Crystal	Symmetry	System	Functional	Remark	Result
AgKSiAs2	Cmme	-	r2SCAN+rVV10 shifted to the HSE06 gap	-	RI (long-wavelength limit) 2.89; high-frequency dielectric constant 8.38; real refractive index (589 nm) 3.01; optical anisotropy Δn in the long-wavelength limit 0.708; birefringence Δn at 589 nm 0.682; optical absorption edge at 1 μm⁻¹ (direct transitions only) 1.19 eV
Zr-Mn-Ga compound ZrMn2Ga5	I4/mmm	-	r²SCAN	-	unscreened Drude plasma frequency ħω_p 3.75 eV; unscreened plasma energy (minimum over polarisation directions) 2.84 eV; lowest plasmon energy 15.28 eV; solar absorptance of an opaque sample 43 %; luminous transmittance T_lum for a 10 nm thin film 17 %; spectral width of the hyperbolic regime 0.00 eV
Ti-Co-Pd compound Ti2CoPd9	P4/mmm	-	r²SCAN	-	shortest Ti–Pd bond length 2.68 Å; smallest palladium–palladium separation d_min 2.73 Å; shortest Co–Pd bond length 2.75 Å
Hf-Ir-Zn compound Hf3IrZn2	P-3m1	-	r²SCAN	-	D(E_F) with spin-orbit interaction 0.58 per eV per atom; atomization energy per atom with SOC 5.04 eV per atom
anti-Ruddlesden-Popper Ca4P2O	-	conduction electrons	HSE06 + SOC	-	600 K Seebeck coefficient when doped to 1e+18 carriers per cubic centimeter -459 uV/K; 600 K Seebeck coefficient when doped to 1e+19 carriers per cubic centimeter -265 uV/K; 600 K Seebeck coefficient when doped to 1e+20 carriers per cubic centimeter -103 uV/K
KAsP2O7	P-1	-	HSE06, on the structure from r2SCAN	-	ion-clamped dielectric constant from the HSE06 hybrid functional 2.43
Hf-Rh-Zn compound Hf4RhZn	P4/mmm	-	r²SCAN	-	average QTAIM atomic volume of Hf 18.0 Å^3; average QTAIM atomic volume of Rh 22.2 Å^3; average QTAIM atomic volume of Zn 20.0 Å^3
SnWS3Te	Imm2	-	vdW-DF2	doubtful: it includes the strain energy of another functional's geometry	E_f -0.4 eV per atom
Cr-Ru-Rh compound Cr4RuRh	F-43m	-	r²SCAN	-	E_f 0.2 eV per atom
magnesium orthogermanate	Pnma	neutral missing O atom, O-rich	HSE06	-	defect formation enthalpy ΔH_f 4.2 eV
hafnium(IV) oxide	P-31m	-	r2SCAN+U	-	net magnetic moment μ 0.0 Bohr magnetons per atom
Cs4Dy3HoSe8	R-3m	-	r2SCAN+rVV10	-	in-plane electron effective mass m*_ab 0.42 m_e; effective mass of electrons along the crystallographic c axis 0.56 m_e
CdSb6S8I4	P-1	-	r2SCAN+rVV10	-	per-atom electron population of the occupied Cd(4d) states 10; DOS-weighted average of E − E_VBM over occupied Cd 4d states -7.93 eV; per-atom electron population of the occupied Sb(5s) states 1.9; DOS-weighted average of E − E_VBM over occupied Sb 5s states -8.04 eV; per-atom electron population of the occupied Sb(5p) states 2.4; per-atom electron population of the occupied S(3p) states 4.6
La-Au-Al compound La2AuAl	P2_1/m	-	r²SCAN	-	average partial charge on lanthanum by Bader partitioning 1.23 e; average partial charge on gold by Bader partitioning -2.32 e; average partial charge on aluminum by Bader partitioning -0.14 e
Ta-Ru-Rh compound Ta6RuRh5	Immm	ruthenium-99 Mössbauer spectra	r²SCAN	-	Ru isomer shift δ (vs. Ru metal) 0.04 mm/s; Ru quadrupole coupling constant 0.03 mm/s
Ca-Zr-Cu compound CaZrCu2	P4/mmm	in the CaZrIr2 lattice	LDA (VWN)	doubtful	Fermi-surface average of v_F 3.272 10⁵ m/s
4H-carborundum	-	missing Si atom next to Al replacing Si	HSE06	Al_Si–v_Si(-4) may not be converged; Al_Si–v_Si can rearrange into a lower defect; v_Si(-4) may not be converged; v_Si can rearrange into a lower defect	pairing energy for n-type limit, E_F = E_c (positive means attraction) -1.18 eV
Rb2TeI6	Fm-3m	-	r2SCAN+rVV10	-	band-gap shift per unit pressure -142 meV/GPa; calculated band gap volume deformation potential 2.07 eV; calculated a_V (lowest direct gap) 1.21 eV; bulk modulus (K) 14.5 GPa
Y-Ag-In compound Y2Ag3In	Fmmm	-	r²SCAN	-	per-atom electron population of the occupied In(5p) states 2.7; In 5p-band center vs. E_F (occupied states) -2.13 eV
Be2PoTe	I-42d	-	HSE06+D3	-	V/N 22 Å³/atom
CrYPoO6	P-31c	-	r²SCAN	-	calculated minimum vertical gap between the valence and conduction bands 0.79 eV; calculated energy gap including spin-orbit interaction 0.77 eV
La-Zn-Ga compound LaZnGa3	I-4m2	-	r²SCAN	-	mass density 6.93 g/cc
WIr3	Pmmn	-	r²SCAN	-	ε″ (interband, 3 eV) 35; ε″ (interband, 5 eV) 14
Ti-Ta-Cr-Co compound TiTaCrCo	F-43m	-	r²SCAN	-	Ti 3d partial density of states at the Fermi level per eV per Ti atom 0.28; Ta 5d partial density of states at the Fermi level per eV per Ta atom 0.25; Cr 3d partial density of states at the Fermi level per eV per Cr atom 0.43; Co 3d partial density of states at the Fermi level per eV per Co atom 0.20
Zr4Rh7Ge6 (zirconium rhodium germanide)	Im-3m	-	r²SCAN	-	electrical resistivity at 300 K 96 μΩ cm
HgGa4As4Se	R3m	-	HSE06 + SOC	-	intrinsic electrical conductivity in the a direction divided by the relaxation time at 600 K 0.00040 ×10¹⁸ per Ω m s; intrinsic electrical conductivity in the a direction divided by the relaxation time at 900 K 0.014 ×10¹⁸ per Ω m s; conductivity-to-relaxation-time ratio (undoped, c direction, 600 K) 0.00037 ×10¹⁸ per Ω m s; conductivity-to-relaxation-time ratio (undoped, c direction, 900 K) 0.013 ×10¹⁸ per Ω m s
Sc-Co compound Sc3Co	P6_3/mmc	-	r²SCAN	-	mass density 4.179 g/cc; average nearest-neighbor distance ⟨d_NN⟩ 2.700 Å; a-axis length 6.482 Å; unit-cell edge length c 4.233 Å; ⟨d⟩ from the Co site to its 12 NNs 2.973 Å
Ca-Cu-Zn-Al compound Ca2Cu4Zn3Al	P-4m2	-	r²SCAN	-	average QTAIM atomic volume of Ca 13.9 Å^3; average QTAIM atomic volume of Cu 19.6 Å^3; average QTAIM atomic volume of Zn 18.1 Å^3; average QTAIM atomic volume of Al 12.7 Å^3
Y-Ru-Ir-Ga compound Y2RuIrGa	Imm2	(110) face, outermost layer half a plane of Ga, subsurface Y	r²SCAN	-	direction-averaged surface stress (tensile positive) 2.6 N/m
Y7NiSe5 (yttrium nickel selenide)	Cmcm	-	r²SCAN	-	Y 4d partial density of states at the Fermi level per eV per Y atom 0.72; Ni 3d partial density of states at the Fermi level per eV per Ni atom 0.43; Se 4p partial density of states at the Fermi level per eV per Se atom 0.071
HfSeI2	R3m	-	PBEsol	doubtful: it relaxed to a cell whose proportions differ from the given one's by over 8%	calculated E_gap 1.4 eV
sulvanite Cu3VS4	P-43m	Si on V's site	r2SCAN with HSE06 band edges	-	trap level E_t − E_v (0/1-) 0.80 eV; trap depth E_c − E_t (0/1-) 1.23 eV